Calculated properties

## LiGdHg22Cd8S32 (P-42m)
r2SCAN results
theoretical density: 6.53 g/cm3
ΔE vs. competing phases: 43 meV/atom
E$_{coh}$: 2.31 eV per atom

## LiZr4S7 (R3m)
r²SCAN+rVV10 results
theoretical density: 4.08 g/cm3
ΔE vs. competing phases: 67 meV/atom
E$_{coh}$: 5.70 eV per atom
DOS(E$_F$): 0.26 per eV per atom

## monoclinic N$_5$PrWZn$_3$ (P2$_1$, no. 4)
r2SCAN results
theoretical density: 7.24 g/cm3
ΔE vs. competing phases: 44 meV/atom

## monoclinic Ge$_4$S$_6$Si (Cc, no. 9)
r²SCAN+rVV10 results
theoretical density: 3.26 g/cm3
ΔE vs. competing phases: 123 meV/atom
E$_{coh}$: 3.89 eV per atom

## a-Hf$_{0.55}$Ba$_{0.39}$La$_{0.06}$O$_{1.58}$
r²SCAN+rVV10 results
remark: a learned potential made the glass
density (d): 7.300 g/cm3
Young's modulus: 80.206 GPa
⟨CN_cation⟩: 6.377
average bond distance: 2.403 Å
formation energy: -3.557 eV per atom

## gamma′-AlNi$_3$ (Pm$\bar{3}$m, no. 221), (001)-plane biaxial strain: -1%
PBEsol results
theoretical density: 7.798 g/cm3
average distance from each atom to its closest neighbor: 2.463 Å
shortest bond length from Al to its first coordination sphere: 2.463 Å
maximum first-shell bond length around aluminum: 2.491 Å
out-of-plane strain ε$_⊥$ for the (001) orientation: 1.232 %
observed: unstrained AlNi3 (Pm-3m): density 7.5 g/cm³

## orthorhombic AsPSe$_3$ (Ima2, no. 46)
r²SCAN+rVV10 results
theoretical density: 2.95 g/cm3

## orthorhombic Cu$_2$HgPbS$_2$Te$_2$ (Fmm2, no. 42)
r2SCAN results
theoretical density: 6.689 g/cm3
average distance from each atom to its closest neighbor: 2.464 Å
lattice constant a: 8.347 Å
lattice parameter b: 8.477 Å
cell parameter along the c axis: 11.99 Å
average distance from the Pb site to its 4 nearest neighbors: 2.780 Å

## monoclinic I$_2$Sb (C2/m, no. 12)
rev-vdW-DF2 results
theoretical density: 5.292 g/cm3
average distance from each atom to its closest neighbor: 3.049 Å
lattice constant a: 14.83 Å
lattice parameter b: 4.262 Å
cell parameter along the c axis: 10.41 Å
conventional-cell β: 134.2 deg

## tetragonal AsSSc (P4/nmm, no. 129)
r2SCAN results
theoretical density: 4.62 g/cm3

## cubic InTaV$_2$ (Pm$\bar{3}$m, no. 221)
r2SCAN results
theoretical density: 9.62 g/cm3
ΔE vs. competing phases: 10 meV/atom
E$_{coh}$: 5.03 eV per atom

## cubic GaO$_4$V (F$\bar{4}$3m, no. 216)
r2SCAN results
theoretical density: 2.30 g/cm3
E$_{coh}$: 5.43 eV per atom

## orthorhombic CeLaN$_5$PSc (Fmmm, no. 69)
r2SCAN results
theoretical density: 6.34 g/cm3
E$_{coh}$: 5.91 eV per atom

## tetragonal Ga$_4$GeSb$_2$Te (I$\bar{4}$2m, no. 121)
r2SCAN results
theoretical density: 5.42 g/cm3
ΔE vs. competing phases: 5 meV/atom

## Hf2TaRu5B2 (P4/mbm)
r2SCAN results
theoretical density: 12.95 g/cm3
ΔE vs. competing phases: -68 meV/atom
E$_{coh}$: 7.20 eV per atom
DOS(E$_F$): 0.30 per eV per atom

## monoclinic Cu$_3$O$_6$Y (C2/c, no. 15)
r2SCAN results
theoretical density: 5.47 g/cm3
ΔE vs. competing phases: 74 meV/atom
E$_{coh}$: 4.71 eV per atom